Simulation summary

La2AsSe [R-3m] / r2SCAN+rVV10 / DOS at E_F 0.39 per eV per atom
magnesium palladium phosphide (Mg2Pd6P) [Immm, #71] / r²SCAN / DOS at E_F 0.44 per eV per atom